Simulation summary

cubic intermetallic HfFeRhSn [F4̄3m] by DFT (r2SCAN) → volume 16.2 Å³ per atom
cubic Zr₃Al₂N (zirconium aluminum nitride) [P4₁32] by DFT (r2SCAN) (remark: the magnetic order is undecided) → largest atomic moment 0.07 μB, magnetisation 0.06 T, size of the spin polarisation at Fermi level 30 %
amorphous Ga30As5S65 by r2SCAN+rVV10 (remark: a learned potential made the glass; this method failed its lab check; its conductivities tend to be low) → Allen-Feldman thermal conductivity (100 K) 0.201 W/(m K), Allen-Feldman thermal conductivity (150 K) 0.226 W/(m K), Allen-Feldman thermal conductivity (200 K) 0.239 W/(m K), Allen-Feldman thermal conductivity (250 K) 0.246 W/(m K), Allen-Feldman thermal conductivity (400 K) 0.254 W/(m K), Allen-Feldman thermal conductivity (500 K) 0.257 W/(m K)
orthorhombic intermetallic YIn₂Sn₂ [Cmcm] by DFT (r2SCAN) → states at Fermi level with spin-orbit coupling 0.48 per eV per atom